1. CsCl-type InLa in Pm-3m, #221: r2SCAN total spin moment per formula unit 0.00 μB
2. cesium sodium hafnium telluride (CsNaHfTe3) in Cmcm, #63: r2SCAN total magnetic moment per formula unit 0.00 μ_B
3. cesium neodymium cadmium telluride (CsNdCdTe3) in Cmcm, #63: r²SCAN+rVV10 (remark: 4f moments left out) net magnetic moment 0.00 μB per formula unit
4. chromium niobium selenide (CrNbSe4) in Pmn2_1, #31: HSE06 (remark: another spin order may be lower) total spin moment per formula unit 2.89 μB
5. Hf-Fe-Co compound HfFeCo4 in F-43m, #216: SCAN+rVV10 total magnetic moment per formula unit 8.51 μ_B
6. HfSnTe4 in Cmc21: vdW-DF3-opt2 net magnetic moment 0.00 μB per formula unit
7. yttrium nickel silicide (YNiSi2) in Cmcm, #63: r2SCAN magnetic moment 0.00 μB/formula unit
8. rubidium tantalum vanadium oxide (Rb2TaVO6) in C2/m, #12: PBE+U magnetic moment 0.00 μB/formula unit
9. thallium zinc oxide (Tl2Zn2O3) in R32, #155: r²SCAN+rVV10 total spin moment 0.00 μB/formula unit
10. Fe-Pt compound FePt in I4_1/amd, #141: r2SCAN net moment per formula unit 3.61 μB
11. PdCl2 in P-1: r²SCAN+rVV10 magnetic moment 0.00 μB/formula unit
12. titanium selenide (TiSe2) in R-3m, #166: r²SCAN+D4 net magnetic moment 0.00 μB per formula unit
13. RuSiO5 in P1: r²SCAN+rVV10 total magnetic moment per formula unit 0.50 μ_B
14. Co-Ni-Cu-Al compound CoNi2Cu2Al5 in P4mm, #99: r2SCAN (remark: another spin order may be lower) total magnetic moment 0.85 μB per formula unit
15. titanium ruthenium oxide (TiRu7O16) in Immm, #71: r2SCAN magnetic moment 1.96 μB per formula unit
16. cesium barium oxide (CsBa16O16) in Cmmm, #65: r²SCAN+rVV10 net moment 0.00 μB/formula unit
17. V2Sn3S10 in C2/m: LDA (remark: another spin order may be lower) magnetic moment 1.77 μB per formula unit
18. Ba2CoO2Te2Zn in P3m1, #156: r²SCAN+rVV10 net magnetic moment 0.00 μB per formula unit
19. titanium iridium silicide (TiIr2Si2) in P-3m1, #164: r2SCAN total magnetic moment per formula unit 0.00 μB
20. Mn2NiP2O8 in P21/c: PBE+U (remark: another spin order may be lower) magnetic moment 8.00 μB/formula unit
21. MgHgZn2Te4 in I-42m: r²SCAN+rVV10 magnetic moment 0.00 μB per formula unit
22. ZnSc4N3 in P63/mmc: r2SCAN magnetic moment 0.29 μB/formula unit
23. thallium indium tungsten oxide (Tl3In3WO12) in R3, #146: r2SCAN total spin moment 0.00 μB per formula unit
24. FeRuAlSi in F-43m: r2SCAN total magnetic moment 0.00 μB/formula unit
25. lead chromium oxide (PbCrO3) in Imma, #74: r²SCAN+rVV10 magnetic moment 2.0 μB per formula unit
26. BaGa2SiTe6 in C2/c, #15: r²SCAN+rVV10 total magnetic moment per formula unit 0.00 μB
27. barium tin nitride (BaSn2N2) in P-3m1, #164: r²SCAN+rVV10 magnetic moment 0.00 μB/formula unit
28. tantalum chloride (TaCl3) in C2/m, #12: vdW-DF-cx total magnetic moment 0.00 μB per formula unit
29. BBa2C3N3 in Cm, #8: r2SCAN net moment per formula unit 0.00 μB
30. BCo8Mn4Si3 in Pm-3m, #221: r2SCAN net moment per formula unit 19.00 μB
31. tolovkite (IrSbS) in P213: r2SCAN magnetic moment per formula unit 0.00 μB
32. strontium zinc selenide (SrZnSe2) in Pnma, #62: r2SCAN total spin moment 0.00 μB/formula unit